Calculated properties

compound & space group & functional & electronic contribution to the dielectric constant from r2SCAN \\
\hline
MgNaCl$_{3}$ & R$\bar{3}$, #148 & r2SCAN & 2.61 \\